DFT results

orthorhombic Sr2AlSi3 (space group No. 44) by r2SCAN -> strontium 4d density of states at the Fermi energy per eV per strontium atom 0.36, aluminum 3p density of states at the Fermi energy per eV per aluminum atom 0.34, silicon 3p density of states at the Fermi energy per eV per silicon atom 0.25
MgIr2Sn (space group P4/mmm) by r2SCAN -> iridium 5d density of states at the Fermi energy per eV per iridium atom 0.39, tin 5s density of states at the Fermi energy per eV per tin atom 0.049, tin 5p density of states at the Fermi energy per eV per tin atom 0.16
orthorhombic Fe5Ge3 (space group No. 63) by r2SCAN -> iron 3d density of states at the Fermi energy per eV per iron atom 0.70, germanium 4s density of states at the Fermi energy per eV per germanium atom 0.022, germanium 4p density of states at the Fermi energy per eV per germanium atom 0.15
MgIn19 (space group P4/mmm) by r2SCAN -> indium 5s density of states at the Fermi energy per eV per indium atom 0.13, indium 5p density of states at the Fermi energy per eV per indium atom 0.28
cubic TiNbCrMn (space group No. 216) by r2SCAN -> titanium 3d density of states at the Fermi energy per eV per titanium atom 0.87, niobium 4d density of states at the Fermi energy per eV per niobium atom 0.49, chromium 3d density of states at the Fermi energy per eV per chromium atom 1.14, manganese 3d density of states at the Fermi energy per eV per manganese atom 0.70
Hf3Co4Ge2Si2 (space group Immm) by r2SCAN -> hafnium 5d density of states at the Fermi energy per eV per hafnium atom 0.35, cobalt 3d density of states at the Fermi energy per eV per cobalt atom 0.61, germanium 4s density of states at the Fermi energy per eV per germanium atom 0.009, germanium 4p density of states at the Fermi energy per eV per germanium atom 0.13, silicon 3p density of states at the Fermi energy per eV per silicon atom 0.17
hexagonal Y3CoIn3Si2 (space group No. 189) by r2SCAN -> yttrium 4d density of states at the Fermi energy per eV per yttrium atom 0.37, cobalt 3d density of states at the Fermi energy per eV per cobalt atom 0.30, indium 5s density of states at the Fermi energy per eV per indium atom 0.011, indium 5p density of states at the Fermi energy per eV per indium atom 0.099, silicon 3p density of states at the Fermi energy per eV per silicon atom 0.070
Ti3CrPd12 (space group P4/mmm) by r2SCAN -> titanium 3d density of states at the Fermi energy per eV per titanium atom 0.54, chromium 3d density of states at the Fermi energy per eV per chromium atom 1.42, palladium 4d density of states at the Fermi energy per eV per palladium atom 0.22
tetragonal IrPdIn2 (space group No. 123) by r2SCAN -> iridium 5d density of states at the Fermi energy per eV per iridium atom 0.22, palladium 4d density of states at the Fermi energy per eV per palladium atom 0.15, indium 5s density of states at the Fermi energy per eV per indium atom 0.033, indium 5p density of states at the Fermi energy per eV per indium atom 0.16
orthorhombic CaMgCu2 (space group No. 62) by r2SCAN -> calcium 3d density of states at the Fermi energy per eV per calcium atom 0.43, copper 3d density of states at the Fermi energy per eV per copper atom 0.062
orthorhombic MnRh4Ga3 (space group No. 47) by r2SCAN -> manganese 3d density of states at the Fermi energy per eV per manganese atom 0.20, rhodium 4d density of states at the Fermi energy per eV per rhodium atom 0.23, gallium 4s density of states at the Fermi energy per eV per gallium atom 0.011, gallium 4p density of states at the Fermi energy per eV per gallium atom 0.089
orthorhombic ScMgSn (space group No. 62) by r2SCAN -> scandium 3d density of states at the Fermi energy per eV per scandium atom 1.25, tin 5s density of states at the Fermi energy per eV per tin atom 0.011, tin 5p density of states at the Fermi energy per eV per tin atom 0.11
tetragonal Ti5VZn2 (space group No. 139) by r2SCAN -> titanium 3d density of states at the Fermi energy per eV per titanium atom 0.88, vanadium 3d density of states at the Fermi energy per eV per vanadium atom 0.51, zinc 3d density of states at the Fermi energy per eV per zinc atom 0.012
tetragonal Ni6SiS2 (space group No. 107) by r2SCAN -> nickel 3d density of states at the Fermi energy per eV per nickel atom 0.53, silicon 3p density of states at the Fermi energy per eV per silicon atom 0.22, sulfur 3p density of states at the Fermi energy per eV per sulfur atom 0.33
monoclinic Ti6CN (space group No. 12) by r2SCAN -> titanium 3d density of states at the Fermi energy per eV per titanium atom 0.80, carbon 2p density of states at the Fermi energy per eV per carbon atom 0.079, nitrogen 2p density of states at the Fermi energy per eV per nitrogen atom 0.047
Zr4In3Al (space group P4/mmm) by r2SCAN -> zirconium 4d density of states at the Fermi energy per eV per zirconium atom 0.91, indium 5s density of states at the Fermi energy per eV per indium atom 0.023, indium 5p density of states at the Fermi energy per eV per indium atom 0.19, aluminum 3p density of states at the Fermi energy per eV per aluminum atom 0.19
tetragonal Fe2NiIr5 (space group No. 139) by r2SCAN -> iron 3d density of states at the Fermi energy per eV per iron atom 0.37, nickel 3d density of states at the Fermi energy per eV per nickel atom 0.68, iridium 5d density of states at the Fermi energy per eV per iridium atom 0.88
rhombohedral Rh4Zn3Sn (space group No. 166) by r2SCAN -> rhodium 4d density of states at the Fermi energy per eV per rhodium atom 0.46, zinc 3d density of states at the Fermi energy per eV per zinc atom 0.012, tin 5s density of states at the Fermi energy per eV per tin atom 0.030, tin 5p density of states at the Fermi energy per eV per tin atom 0.14
trigonal NaCeAu2P2 (space group No. 164) by r2SCAN -> cerium 5d density of states at the Fermi energy per eV per cerium atom 0.14, cerium 4f density of states at the Fermi energy per eV per cerium atom 0.062, gold 5d density of states at the Fermi energy per eV per gold atom 0.019, phosphorus 3p density of states at the Fermi energy per eV per phosphorus atom 0.045
BiPd2Te2 (space group P63/mmc) by r²SCAN+rVV10 -> bismuth 6s density of states at the Fermi energy per eV per bismuth atom 0.053, bismuth 6p density of states at the Fermi energy per eV per bismuth atom 0.28, palladium 4d density of states at the Fermi energy per eV per palladium atom 0.30, tellurium 5s density of states at the Fermi energy per eV per tellurium atom 0.026, tellurium 5p density of states at the Fermi energy per eV per tellurium atom 0.65
ZrRhCu2 (space group I-4m2) by r2SCAN -> zirconium 4d density of states at the Fermi energy per eV per zirconium atom 0.81, rhodium 4d density of states at the Fermi energy per eV per rhodium atom 0.25, copper 3d density of states at the Fermi energy per eV per copper atom 0.082
Fe2IrGa (space group P4/mmm) by r2SCAN -> iron 3d density of states at the Fermi energy per eV per iron atom 0.50, iridium 5d density of states at the Fermi energy per eV per iridium atom 0.49, gallium 4s density of states at the Fermi energy per eV per gallium atom 0.072, gallium 4p density of states at the Fermi energy per eV per gallium atom 0.14
L21 Ni2HfSn by r2SCAN -> nickel 3d density of states at the Fermi energy per eV per nickel atom 0.49, hafnium 5d density of states at the Fermi energy per eV per hafnium atom 0.55, tin 5s density of states at the Fermi energy per eV per tin atom 0.015, tin 5p density of states at the Fermi energy per eV per tin atom 0.20
Al (space group P-62m) by r2SCAN -> aluminum 3p density of states at the Fermi energy per eV per aluminum atom 0.27
Sr3Pt7B2 (space group R-3m) by r2SCAN -> strontium 4d density of states at the Fermi energy per eV per strontium atom 0.15, platinum 5d density of states at the Fermi energy per eV per platinum atom 0.11, boron 2p density of states at the Fermi energy per eV per boron atom 0.18
trigonal Mg2RhAl6 (space group No. 164) by r2SCAN -> rhodium 4d density of states at the Fermi energy per eV per rhodium atom 0.36, aluminum 3p density of states at the Fermi energy per eV per aluminum atom 0.25
rhombohedral SrPtZn2 (space group No. 160) by r2SCAN -> strontium 4d density of states at the Fermi energy per eV per strontium atom 0.49, platinum 5d density of states at the Fermi energy per eV per platinum atom 0.19, zinc 3d density of states at the Fermi energy per eV per zinc atom 0.009
GdMn4Al8 (space group I4/mmm) by r2SCAN -> gadolinium 5d density of states at the Fermi energy per eV per gadolinium atom 0.40, gadolinium 4f density of states at the Fermi energy per eV per gadolinium atom 0.023, manganese 3d density of states at the Fermi energy per eV per manganese atom 0.83, aluminum 3p density of states at the Fermi energy per eV per aluminum atom 0.19
hexagonal Y6ZnSb2 (space group No. 189) by r²SCAN+rVV10 -> yttrium 4d density of states at the Fermi energy per eV per yttrium atom 0.50, zinc 3d density of states at the Fermi energy per eV per zinc atom 0.011, antimony 5s density of states at the Fermi energy per eV per antimony atom 0.004, antimony 5p density of states at the Fermi energy per eV per antimony atom 0.062
Cs3ScU2Se6 (space group C2/m) by r²SCAN+rVV10 -> scandium 3d density of states at the Fermi energy per eV per scandium atom 0.024, uranium 6d density of states at the Fermi energy per eV per uranium atom 0.019, uranium 5f density of states at the Fermi energy per eV per uranium atom 0.36, selenium 4p density of states at the Fermi energy per eV per selenium atom 0.010
BaPdSn4 (space group Cmcm) by r2SCAN -> barium 5d density of states at the Fermi energy per eV per barium atom 0.32, palladium 4d density of states at the Fermi energy per eV per palladium atom 0.22, tin 5s density of states at the Fermi energy per eV per tin atom 0.088, tin 5p density of states at the Fermi energy per eV per tin atom 0.45
tetragonal SrCuAgAs2 (space group No. 129) by r2SCAN -> strontium 4d density of states at the Fermi energy per eV per strontium atom 0.13, copper 3d density of states at the Fermi energy per eV per copper atom 0.18, silver 4d density of states at the Fermi energy per eV per silver atom 0.078, arsenic 4s density of states at the Fermi energy per eV per arsenic atom 0.026, arsenic 4p density of states at the Fermi energy per eV per arsenic atom 0.42